Calculated properties

RuY2GeSi in C2/m, No. 12, Mössbauer hyperfine parameters of 99Ru by r2SCAN -> chemical isomer shift of Ru relative to ruthenium metal -0.31 mm/s, nuclear quadrupole coupling constant of ruthenium 0.28 mm/s, ruthenium electric field gradient (Vzz) 3.61 ×10²¹ V/m², quadrupole asymmetry parameter for ruthenium 0.82
RuCr5V6 in Immm, No. 71, Mössbauer hyperfine parameters of 99Ru by r2SCAN -> chemical isomer shift of Ru relative to ruthenium metal 0.26 mm/s, nuclear quadrupole coupling constant of ruthenium 0.03 mm/s
Ru2Mn5Cr in C2, No. 5, Mössbauer hyperfine parameters of 99Ru by r2SCAN -> chemical isomer shift of Ru relative to ruthenium metal -0.15 mm/s, nuclear quadrupole coupling constant of ruthenium -0.19 mm/s, ruthenium electric field gradient (Vzz) -2.49 ×10²¹ V/m², quadrupole asymmetry parameter for ruthenium 0.91
RuMn4Cr in C2, No. 5, Mössbauer hyperfine parameters of 99Ru by r2SCAN -> chemical isomer shift of Ru relative to ruthenium metal -0.28 mm/s, nuclear quadrupole coupling constant of ruthenium 0.29 mm/s, ruthenium electric field gradient (Vzz) 3.73 ×10²¹ V/m², quadrupole asymmetry parameter for ruthenium 0.50
RuNb2Ta2 in I4/mmm, No. 139, Mössbauer hyperfine parameters of 99Ru by r2SCAN -> chemical isomer shift of Ru relative to ruthenium metal -0.05 mm/s, nuclear quadrupole coupling constant of ruthenium -0.64 mm/s, ruthenium electric field gradient (Vzz) -8.31 ×10²¹ V/m², quadrupole asymmetry parameter for ruthenium 0.00
InRuMg2 in Immm, No. 71, Mössbauer hyperfine parameters of 99Ru by r2SCAN -> chemical isomer shift of Ru relative to ruthenium metal -0.66 mm/s, nuclear quadrupole coupling constant of ruthenium -0.26 mm/s, ruthenium electric field gradient (Vzz) -3.41 ×10²¹ V/m², quadrupole asymmetry parameter for ruthenium 0.55